Q: What does r²SCAN+U give for columbite-type NiV2O6?
A: The ⟨V_Bader⟩(Ni) is 8.4 Å³, the ⟨V_Bader⟩(V) is 6.4 Å³ and the ⟨V_Bader⟩(O) is 11.2 Å³.

Q: What does PET-MAD-S 1.6 (machine-learned potential) give for AgBC4P2N2 (#35)?
A: The formation enthalpy is 0.58 eV/atom.

Task: estimate the DFT-LDA result for Sc2PdAuAg2 (Amm2) (remark: doubtful: it includes the strain energy of another functional's geometry).
Answer: enthalpy of mixing ΔH_mix from the I4mm end members ScAuAg and ScPdAg -3.378 meV/atom

Q: What does r2SCAN meta-GGA give for TlErF4 (#63)?
A: The electric field gradient V_zz at Tl is 7.35 ×10²¹ V/m² and the EFG asymmetry parameter η at the Tl site is 0.01.

Task: estimate the r2SCAN meta-GGA result for Li2HfTeO6 (#146).
Answer: effective mass of electrons 0.80 m₀

Task: estimate the r2SCAN meta-GGA result for TiMnGe (P-62m).
Answer: magnetization 0.66 T and degree of spin polarisation at the Fermi energy 21 %

Task: estimate the r2SCAN meta-GGA result for SrMg2Au2 (P4/mmm).
Answer: resistivity–mean free path product along the worst axis 12.6 ×10⁻¹⁶ Ω m²

Q: What does r2SCAN meta-GGA give for the (311) surface of Rb2PtCd (Cmcm)?
A: The electron work function is 2.13 eV.